According to r²SCAN, AuAlS2 in R-3m has a r²SCAN bandgap excluding SOC of 2.00 eV.

At the r²SCAN level, La2PtSi3 in P6/mmm shows a real part of the dielectric function at 633 nm of 2.2 and an absorptive part ε2 of the complex permittivity for 633 nm light of 23.